DFT results

Crystal & Symmetry & Case & Theory & Remark & Result \\
\hline
WMo4S10 & Cm & sheet, 2 layers & r2SCAN+D3(BJ) & doubtful & surface ionization potential 5.63 eV \\
ScTi(BO3)2 & P21/c, No. 14 & temperature: 300, grain: 20 & Boltzmann equation in r2SCAN & without scattering by spins & r2SCAN BTE lattice thermal conductivity at 300 K, averaged over x, y and z 15.43 W/m·K; 300 K lattice thermal conductivity (LTC) in the lowest-κ direction from r2SCAN Boltzmann transport calculations 14.09 W/m·K; ratio of maximum to minimum directional lattice thermal conductivity at 300 K from the Boltzmann transport equation with the r2SCAN functional 1.15; average lattice thermal conductivity at 300 K for a grain size of 20 nm (r2SCAN) 6.7 W/m·K \\
Ca8ZnCo3Si8O28 & P-4, No. 81 & - & r2SCAN+U & - & number of 3d electrons per zinc atom in filled states 9.9; occupied Zn 3d band center relative to the valence band maximum -4.57 eV; number of 3d electrons per cobalt atom in filled states 7.2; occupied Co 3d band center relative to the valence band maximum -2.28 eV; number of 3p electrons per silicon atom in filled states 0.9; occupied Si 3p band center relative to the valence band maximum -5.08 eV \\
Ti3NiN & Cmcm & - & r2SCAN & - & bulk modulus K 192 GPa \\
MgSn3Se4 & R-3m, No. 166 & - & r2SCAN+rVV10 & - & solar absorptance of an opaque sample 49 %; VLT (10 nm film) 12 %; width of the hyperbolic frequency range 0.00 eV; mean imaginary part of the interband dielectric function from 800 to 2500 nm 3.9 \\
CsMgCl3·6H2O(001) surface & C2/c, No. 15 & half a plane of CsCl2 termination above H, from the bulk band edges & r2SCAN & - & surface ionization potential 6.93 eV \\
Ba3(AsO4)2 & R-3m, No. 166 & W replacing As & r2SCAN with HSE06 band edges & - & number of singly occupied orbitals in the +1 charge state 0.00; number of singly occupied orbitals in the 0 charge state 1; number of singly occupied orbitals in the -1 charge state 0.00 \\
spinel NiRh2S4 & - & - & r2SCAN & - & ratio of bulk to shear moduli (K/G) 2.47; P-wave velocity V_P 5.32 km/s; transverse speed of sound 2.73 km/s; average sound velocity 3.05 km/s; T_D 359 K; minimum lattice thermal conductivity κ_min 0.94 W/m·K \\
Hf6AuSn2 & P-62m & - & r2SCAN & - & resistivity–mean free path product along the worst axis 63.1 ×10⁻¹⁶ Ω m² \\
Gd2W3O12 & Pbcn, No. 60 & - & r2SCAN and HSE06 & - & frequency of the most intense IR-active phonon 826 cm^-1; I_IR of the strongest band 4044 km/mol; total IR intensity 14622 km/mol; maximum polar-mode LO frequency ω_LO 1002 cm^-1 \\
NaTcRhP2 & I-4m2 & - & r2SCAN & - & ⟨q_Bader⟩(Na) 0.83 e; ⟨q_Bader⟩(Tc) 0.27 e; ⟨q_Bader⟩(Rh) -0.32 e; ⟨q_Bader⟩(P) -0.39 e \\
LaTeF & P4/nmm & - & r2SCAN & - & lowest zone-center optical phonon frequency (negative if imaginary) 73.38 cm^-1; average κ_L at 300 K 2.367 W/m·K; phonon thermal conductivity κ_ph in the plane normal to c at 300 K 2.733 W/m·K; κ_L along the c axis at 300 K 1.635 W/m·K; mean κ_lat of the monoisotopic crystal at T = 300 K 2.385 W/m·K \\